In in Ag by r2SCAN → SFE change per unit solute content -1.370 mJ/m² per at.%, solute-free stacking fault energy 18.212 mJ/m², misfit volume ΔV 4.153 Å^3